First-principles data

According to CAM-B3LYP, ordered In0.2Ga0.2Al0.6N (R3m, no. 160) (-1.5% biaxial strain in the (0001) plane) (remark: doubtful: the k-mesh, or the interpolation on it, may be too coarse) has a calculated smallest direct gap of 6.425 eV.
According to r²SCAN+rVV10, AgZrCl6 (C2/m, no. 12) has an energy above hull of 28 meV/atom, a cohesive energy of 3.67 eV/atom and a density of 3.36 g/cm³.
According to r²SCAN+rVV10, Ir(SH)S (P2_1/m, no. 11) has an electron mass within layers of 0.42 m_e, an electron density of states mass of 1.0 m_e, an effective density of conduction states at 300 K of 2.5e+19 per cm³, a distance to the next conduction band of 0.38 eV, a hole mass of 1.0 m_e and a hole mass within layers of 0.93 m_e.
At the r²SCAN level, Fe4Rh (C2/m) shows an interband ε2 (0.5 eV) of 61, an interband ε2 (0.75 eV) of 46, an interband ε2 (1 eV) of 38, an interband ε2 (1.25 eV) of 31, an interband ε2 (1.5 eV) of 24 and an interband ε2 (2 eV) of 19.
According to r²SCAN, Y3Al2Ge4 (C2/m, no. 12) has a bulk modulus of 79 GPa.
At the r²SCAN level, Al4CO4 (Cmc2_1, no. 36) (+1% biaxial strain in the (001) plane) shows a lowest optical phonon at the zone centre (negative if imaginary) of 160.3 cm⁻¹, a mean electronic relative permittivity of 3.151 and a long-wavelength refractive index (mean over directions) of 1.775. Experimentally, unstrained Al4CO4 (orthorhombic) has a refractive index of 2.01 (at 589 nm, greatest principal value).
At the LDA level, Al2Te3 (I4_1md, no. 109) shows a calculated band gap of 1.5 eV. As measured, Al2Te3 (phase not stated) has a band gap of 2.4 eV.
At the r²SCAN level, CaIr5 (P6/mmm, no. 191) shows a density of 16.04 g/cm³, a cohesive energy of 6.34 eV/atom and a states at Fermi level of 1.326 per eV per atom.
At the GAM level, RhNiCu6 (P4/mmm, no. 123) shows a density of states within about 0.2 eV of the Fermi level of 0.739 states/eV per atom.
According to HSE12s, ordered Ge0.375Si0.625 (R3m, no. 160) (-0.8% uniaxial strain along [0001]) (remark: without LO-TO splitting) has a highest zone-center phonon of 510 cm-1.
According to r²SCAN, Y2NiIr3 (R-3m, no. 166) has a states at the Fermi level of 0.65 per eV per atom.
According to r²SCAN+rVV10, a-Zr27.9Si8.8O43N20.3 (remark: a learned potential made the glass) has a density of 4.99 g/cm³.
According to r²SCAN with HSE06 band edges, N on O's site in wolframite-type MgWO4 (P2/c) (site 4g at 0.28 0.39 0.06, in the growth that favours it most) (remark: further charges may be stable) has a formation energy with Fermi level at valence band top (charge +3) of -1.88 eV, a formation energy with Fermi level at valence band top (charge +2) of -0.20 eV, a formation energy with Fermi level at valence band top (charge +1) of 1.06 eV, a formation energy with Fermi level at valence band top (charge 0) of 2.64 eV and a formation energy with Fermi level at valence band top (charge -1) of 4.87 eV.
At the r²SCAN level, BaMgZnSe3 (Cmcm) shows a mean electronic relative permittivity of 5.746 and a long-wavelength refractive index (mean over directions) of 2.397.
According to r²SCAN+rVV10, the trigonal Cs2PtC2(11-20)/SiO2(110) (I-42d) interface has a shortest distance across of 2.28 Å.
According to PET-MAD-S 1.6+D3(BJ) (machine-learned potential), HfSn2O6 (P-31m, no. 162) (+2.4% uniaxial strain along [0001], other dimensions held) has a lowest optical phonon at the zone centre (negative if imaginary) of 105.0 cm⁻¹.
According to r²SCAN, CaZnPF (P4/nmm) (at 300 K) has a lattice thermal conductivity (a) of 5.9 W/(m K), a lattice thermal conductivity (b) of 5.9 W/(m K) and a lattice thermal conductivity (c) of 3.1 W/(m K).
At the WC level, VPt7 (Fm-3m, no. 225) shows a density of states within about 0.2 eV of the Fermi level of 1.464 states/eV per atom, a spin polarisation near the Fermi level of 27.47 % and a largest spin moment on one atom of 1.380 μB.
At the r²SCAN level, Mg2Cr3VS8 (R-3m, no. 166) (at 300 K) shows a frequency below which heat is carried in 100 nm grains (50%) of 77 cm-1 and a frequency below which heat is carried in 100 nm grains (90%) of 229 cm-1.
At the r²SCAN+rVV10 level, Pa2Sn2Se7 (Imm2, no. 44) shows an energy above hull of 23 meV/atom, a cohesive energy of 4.70 eV/atom, a density of 7.52 g/cm³ and a formation energy with spin-orbit coupling of -1.110 eV/atom.
According to HSE, Na2SnGeI6 (R3) has a bulk modulus of 5 GPa.
At the r²SCAN level, PrAlGe (I41md) shows an electrons per atom (filled shells, Ge 4p) of 3.0 and a band centre from the Fermi level (filled shells, Ge 4p) of -3.38 eV.
At the r²SCAN level, La8PtCu2 (C2/m, no. 12) shows a shear modulus of 11.4 GPa, a Young's modulus of 31.4 GPa, a Poisson ratio of 0.37, a density of 7.21 g/cm³, a hydrostatic bulk modulus of 41.7 GPa and a universal anisotropy index of 2.3.
At the r²SCAN with HSE06 band edges level, a Sn vacancy in SnB4O7 (Pmn2_1, no. 31) (remark: further charges may be stable) shows a zero phonon line (electron capture at charge -1) of 3.57 eV, a relaxation energy (electron capture at charge -1) of 1.09 eV, a mean phonon energy (electron capture at charge -1) of 89 meV, a classical barrier to nonradiative capture (electron capture at charge -1) of 1.40 eV, an emission peak if radiative (electron capture at charge -1) of 2.47 eV and an emission width at 300 K (electron capture at charge -1) of 0.76 eV.
At the r²SCAN level, SrCuGe (I41md) shows a formation energy of -0.5 eV/atom.
At the PET-MAD-S 1.6 (machine-learned potential) level, ordered Ti2Se0.5S0.5 (P-6m2, no. 187) shows a lowest optical phonon at the zone centre (negative if imaginary) of 100.5 cm⁻¹.
At the LDA level, ordered InP0.4Sb0.6 (R3m, no. 160) shows a calculated band gap of 0.0 eV.
According to r²SCAN, FeAl3 (Cmcm) has a plasma frequency of 2.98 eV, a rms Fermi velocity of 3.74 ×10⁵ m/s, a resistivity times mean free path of 21.8 ×10⁻¹⁶ Ω m², a lowest plasma frequency of 2.02 eV, a highest plasma frequency of 3.73 eV and a resistivity times mean free path along best axis of 14.7 ×10⁻¹⁶ Ω m².
According to r²SCAN+U and HSE06, SrMgCr(PO4)2 (P-1) has a highest polar longitudinal frequency of 1175 cm-1.
According to r²SCAN+rVV10 with HSE06 band edges, a Nd atom occupying a Sr lattice site in SrCuSb (P6_3/mmc, no. 194) has a unpaired electrons outside 4f shells (charge +1) of 0.00 and a unpaired electrons outside 4f shells (charge 0) of 1.
At the HSE level, In2Te2S (Imm2, no. 44) shows a calculated band gap of 1.9 eV.
According to GGA-PBEsol, ZrPtGe (F-43m, no. 216) has an electron effective mass of 1.11 m_e.